Simulation summary

B2 LiAu by PET-OMat-S (machine-learned potential) → volume of the unit cell 30.50 Å³, number of formula units Z 1
Ta2V2Si4As3P (space group I4mm) by MS1 → volume of the unit cell (24 atoms) 355.2 Å³
PbGePAs (space group R3m) by PBE+D3(BJ) → volume of the unit cell (hexagonal axes, 12 atoms) 345.1 Å³
NiAsTe (space group Pmn21) by r2SCAN+rVV10 → volume of the unit cell 115.2 Å³, number of atoms in the cell 6
Ti6OsSi (space group Pm-3) by DFT (r2SCAN) → volume of the unit cell (Z = 1) 125.7 Å³, volume per atom 15.71 Å³
FePt3 intermetallic (space group I4/mmm) by EAM (force field) → volume of the unit cell (8 atoms) 111.2 Å³
B2 ScPt (space group Pm-3m) by HSEsol → volume of the unit cell (2 atoms) 34.62 Å³
TiAuZnGa intermetallic (space group Pmmm) by PET-OMAD-S (machine-learned potential) → volume of the unit cell 61.47 Å³, number of atoms in the cell 4
copper cadmium zinc oxide (CuCdZn2O4) (space group Pm) by DFT (PBEsol) → volume of the unit cell (8 atoms) 106.2 Å³
potassium barium cobalt oxide (KBaCo2O5) (space group Cm) by r2SCAN+U → volume of the unit cell 284.0 Å³, number of formula units Z 2, volume per atom 15.78 Å³
TiW (space group I41/amd) by DFT (r2SCAN) → volume of the unit cell (Z = 4) 128.7 Å³
LiVOsPb intermetallic (space group F-43m) by hybrid DFT (HSE06) → volume of the unit cell 244.8 Å³, number of atoms in the cell 16